Computed values

We ran r2SCAN+rVV10 on Sr2Ca3As4 (P21/c) and found that its mean Bader charge (Sr) is 1.38 e, its mean Bader charge (Ca) is 1.39 e and its mean Bader charge (As) is -1.73 e.
When CeCa₂Br₆ (C2/m) is calculated with r2SCAN+rVV10, the mean Bader charge (Ca) is 1.55 e, the mean Bader charge (Ce) is 1.56 e and the mean Bader charge (Br) is -0.78 e.
When InAg₉Ca₂ (R-3m) is calculated with DFT (r2SCAN), the mean Bader charge (Ca) is 1.38 e, the mean Bader charge (Ag) is -0.32 e and the mean Bader charge (In) is 0.14 e.
When Nb₁₅Ti (Pm-3m) is calculated with DFT (r2SCAN), the mean Bader charge (Ti) is 0.90 e and the mean Bader charge (Nb) is -0.06 e.
We ran DFT (r2SCAN) on Ni₃Lu₂Si₅ (Ibam) and found that its mean Bader charge (Lu) is 1.66 e, its mean Bader charge (Ni) is -0.91 e and its mean Bader charge (Si) is -0.12 e.
We ran DFT (r2SCAN) on CuBS₂ (P2₁) and found that its mean Bader charge (Cu) is 0.57 e, its mean Bader charge (B) is 1.68 e and its mean Bader charge (S) is -1.13 e.
When ScLaSb (I4/mmm) is calculated with r2SCAN+rVV10, the mean Bader charge (La) is 1.19 e, the mean Bader charge (Sc) is 0.86 e and the mean Bader charge (Sb) is -2.05 e.
We ran DFT (r2SCAN) on Ag2Sb3S6 (C2/m) and found that its mean Bader charge (Ag) is 0.51 e, its mean Bader charge (Sb) is 1.29 e and its mean Bader charge (S) is -0.81 e.
We ran DFT (r2SCAN) on SrRhZn3 (C2/m) and found that its mean Bader charge (Sr) is 1.38 e, its mean Bader charge (Rh) is -1.08 e and its mean Bader charge (Zn) is -0.10 e.
When Ir₃WV₂ (P4/mmm) is calculated with DFT (r2SCAN), the mean Bader charge (V) is 1.18 e, the mean Bader charge (W) is 0.92 e and the mean Bader charge (Ir) is -1.09 e.
When Ga₆PtRuBa₂ (R-3m) is calculated with DFT (r2SCAN), the mean Bader charge (Ba) is 1.21 e, the mean Bader charge (Ru) is -0.95 e, the mean Bader charge (Pt) is -1.42 e and the mean Bader charge (Ga) is -0.01 e.
When Sn₂Rh₇Sr₃ (R-3m) is calculated with DFT (r2SCAN), the mean Bader charge (Sr) is 1.32 e, the mean Bader charge (Rh) is -0.71 e and the mean Bader charge (Sn) is 0.50 e.
When PtZnF₆ (P-31c) is calculated with DFT (r2SCAN), the mean Bader charge (Zn) is 1.58 e, the mean Bader charge (Pt) is 2.07 e and the mean Bader charge (F) is -0.61 e.
We ran DFT (r2SCAN) on Nb₂SnO₆ (R3m) and found that its mean Bader charge (Sn) is 1.49 e, its mean Bader charge (Nb) is 2.87 e and its mean Bader charge (O) is -1.21 e.
We ran DFT (r2SCAN) on Pt₅Pd₂Ni (I4/mmm) and found that its mean Bader charge (Ni) is 0.59 e, its mean Bader charge (Pd) is 0.10 e and its mean Bader charge (Pt) is -0.16 e.
We ran r2SCAN+rVV10 on MoTa₂SeS₅ (Cm) and found that its mean Bader charge (Ta) is 1.84 e, its mean Bader charge (Mo) is 1.24 e, its mean Bader charge (Se) is -0.65 e and its mean Bader charge (S) is -0.86 e.
We ran DFT (r2SCAN) on Ag₂Ca₃Ba₂ (C2/m) and found that its mean Bader charge (Ba) is 0.83 e, its mean Bader charge (Ca) is 0.84 e and its mean Bader charge (Ag) is -2.09 e.
When ZnCd₂S₃ (Imm2) is calculated with DFT (r2SCAN), the mean Bader charge (Cd) is 0.93 e, the mean Bader charge (Zn) is 0.97 e and the mean Bader charge (S) is -0.95 e.
We ran DFT (r2SCAN) on AuCuTi₄ (P4/mmm) and found that its mean Bader charge (Cu) is -1.22 e and its mean Bader charge (Au) is -1.31 e.
When Ni3PdO (Pm-3m) is calculated with DFT (r2SCAN), the mean Bader charge (Ni) is 0.52 e, the mean Bader charge (Pd) is -0.46 e and the mean Bader charge (O) is -1.11 e.
When Ti4VSiSb2 (I4/mcm) is calculated with DFT (r2SCAN), the mean Bader charge (Ti) is 1.08 e, the mean Bader charge (V) is 0.53 e, the mean Bader charge (Si) is -1.63 e and the mean Bader charge (Sb) is -1.62 e.
When VAg₃Cl₂F₆ (C2/m) is calculated with DFT (r2SCAN), the mean Bader charge (Ag) is 0.73 e, the mean Bader charge (V) is 2.57 e, the mean Bader charge (Cl) is -0.52 e and the mean Bader charge (F) is -0.62 e.
We ran DFT (r2SCAN) on RuMo₃V₆ (P2₁/m) and found that its mean Bader charge (V) is 0.60 e, its mean Bader charge (Mo) is -0.72 e and its mean Bader charge (Ru) is -1.46 e.
When Ni₃Tb₂Si₅ (Ibam) is calculated with DFT (r2SCAN), the mean Bader charge (Tb) is 1.56 e, the mean Bader charge (Ni) is -0.80 e and the mean Bader charge (Si) is -0.14 e.
When Sr2CaSbO6 (C2/m) is calculated with DFT (r2SCAN), the mean Bader charge (Sr) is 1.64 e, the mean Bader charge (Ca) is 1.57 e, the mean Bader charge (Sb) is 3.06 e and the mean Bader charge (O) is -1.32 e.
When BaAs₂Te₄ (Fdd2) is calculated with r2SCAN+rVV10, the mean Bader charge (Ba) is 1.42 e, the mean Bader charge (As) is -0.02 e and the mean Bader charge (Te) is -0.35 e.
When NaAtO₃ (Pnma) is calculated with DFT (r2SCAN), the mean Bader charge (Na) is 0.88 e, the mean Bader charge (At) is 2.65 e and the mean Bader charge (O) is -1.18 e.
When Ga₁₁In₁₇Ag (Cm) is calculated with DFT (r2SCAN), the mean Bader charge (Ag) is -0.43 e, the mean Bader charge (In) is 0.13 e and the mean Bader charge (Ga) is -0.16 e.
When CuY₅Te₄ (I4/m) is calculated with r2SCAN+rVV10, the mean Bader charge (Y) is 1.64 e, the mean Bader charge (Cu) is -2.25 e and the mean Bader charge (Te) is -1.49 e.
When Sc2CoZn (Cmcm) is calculated with DFT (r2SCAN), the mean Bader charge (Sc) is 1.44 e, the mean Bader charge (Co) is -1.54 e and the mean Bader charge (Zn) is -1.34 e.
We ran DFT (r2SCAN) on Zn₂RhTi (F-43m) and found that its mean Bader charge (Ti) is 1.39 e, its mean Bader charge (Rh) is -1.31 e and its mean Bader charge (Zn) is -0.04 e.
When Pd₅SrSb₃ (Cmcm) is calculated with DFT (r2SCAN), the mean Bader charge (Sr) is 1.47 e, the mean Bader charge (Pd) is -0.40 e and the mean Bader charge (Sb) is 0.17 e.